Simulation summary

crystal, symmetry, functional, result
Ag8Ge, I4/mmm, PET-OMAD-S (machine-learned potential), unit-cell volume 300.6 Å³; number of atoms in the cell 18
GaTiZr4, "P4/mmm, tetragonal", optB88-vdW, unit cell volume 124.0 Å³; number of formula units Z 1; volume per atom 20.66 Å³
Ca2MgN2, "Pbcn, orthorhombic", DFT-r2SCAN, volume of the conventional unit cell (20 atoms) 303.4 Å³
BC3Sc, "Pmc2_1, orthorhombic", DFT-PBE, conventional cell volume 178.2 Å³; number of atoms in the cell 20
SrBaHfSnO6, P4/mmm, DFT-r2SCAN, unit cell volume (20 atoms) 279.3 Å³
MnRu3Zr4, "P4/mmm, tetragonal", DFT-r2SCAN, cell volume 140.7 Å³; number of formula units Z 1
Al2O3, "P-31c, trigonal", DFT-HSE06, volume of the unit cell 171.2 Å³; number of formula units Z 4
fcc Re, -, SevenNet-l3i5 (machine-learned potential), volume of the unit cell (4 atoms) 60.48 Å³; volume per atom 15.12 Å³
AgRbSe, "P6_3/mmc, hexagonal", DFT-r2SCAN, volume of the conventional unit cell (6 atoms) 178.3 Å³
kesterite Cu2MgSe4Sn, -, r2SCANh, volume of the conventional unit cell (16 atoms) 383.0 Å³
Li4Ba2As3P, Amm2, DFT-HSE06, cell volume V 425.5 Å³; number of formula units Z 2
BiGaTe2, "R-3m, rhombohedral", MACE-MPA-0 (machine-learned potential), volume of the unit cell (hexagonal axes) 385.9 Å³; number of atoms in the cell 12
CaGePd2Si, "P4/nmm, tetragonal", DFT-r2SCAN, cell volume (Z = 2) 181.4 Å³
BiTe, "R-3m, rhombohedral", PBE+D3(BJ), "conventional cell volume (hexagonal axes, Z = 3) 192.1 Å³"
CsLiTe, P4/nmm, DFT-r2SCAN, unit cell volume 213.0 Å³; number of formula units Z 2; volume per atom 35.51 Å³
ScPtGa5, P4/mmm, DFT-r2SCAN, unit cell volume (7 atoms) 120.8 Å³; volume per atom 17.26 Å³
HgZn3S3Te, P3m1, DFT-HSE06, volume of the unit cell 189.0 Å³; number of formula units Z 1
Ag2Al2S3Te, "C2, monoclinic", PET-OMat-S (machine-learned potential), cell volume V 380.9 Å³; number of formula units Z 2; volume per atom 23.80 Å³
HfO9Pb3Ti2, "Cmmm, orthorhombic", BLYP, cell volume V (Z = 2) 409.9 Å³
In2MgRh3, "P-3m1, trigonal", optB88-vdW, cell volume (Z = 1) 99.41 Å³; volume per atom 16.57 Å³
ScPtPdZn, I-4m2, PET-OMAD-S (machine-learned potential), cell volume V 122.5 Å³; number of atoms in the cell 8
BiGaIn4N4, "R3m, rhombohedral", SevenNet-0 (machine-learned potential), "unit cell volume (hexagonal axes, Z = 3) 559.9 Å³; volume per atom 18.66 Å³"
GaLiSe4Zn2, "I-42m, tetragonal", r2SCAN+rVV10, unit-cell volume 362.1 Å³; number of formula units Z 2
HfZrTi2Ta4Ge4, Amm2, GAM, volume of the conventional unit cell 426.5 Å³; number of formula units Z 2
Si4VW, "Cmmm, orthorhombic", DFT-PBEsol, unit cell volume 156.0 Å³; number of atoms in the cell 12
Hg2Se3Sn5Te4, "Imm2, orthorhombic", DFT-PBEsol, unit cell volume (28 atoms) 785.3 Å³
B20 AlPt, "P2_13, cubic", r2SCAN+D4, unit-cell volume 115.1 Å³; number of atoms in the cell 8
Ta3W8Zr, "P3m1, trigonal", EAM (force field), conventional cell volume 215.5 Å³; number of formula units Z 1; volume per atom 17.95 Å³
Cu2O5Se, "Fddd, orthorhombic", DFT-r2SCAN, cell volume V (64 atoms) 768.0 Å³
BaCr5Fe3, P4/nmm, DFT-r2SCAN, cell volume V 322.0 Å³; number of formula units Z 2; volume per atom 17.89 Å³
Ca2In2O5, "Ima2, orthorhombic", SevenNet-l3i5 (machine-learned potential), unit cell volume 528.1 Å³; number of atoms in the cell 36; volume per atom 14.67 Å³
I17Li13, "C2, monoclinic", r2SCAN+D4, unit cell volume (Z = 2) 1742 Å³; volume per atom 29.03 Å³